Calculated properties

* Rb2CaCdF6 (space group Fm-3m), neutral Ca interstitial, 40-atom cell: DFT-r2SCAN theoretical max. energy gap near EF 5.181 eV, theoretical ε(lowest unoccupied) − ε(highest occupied) 0.213 eV
* IrPTe (space group Pca21): BLYP theoretical max. energy gap near EF 0.879 eV, theoretical ε(lowest unoccupied) − ε(highest occupied) 0.879 eV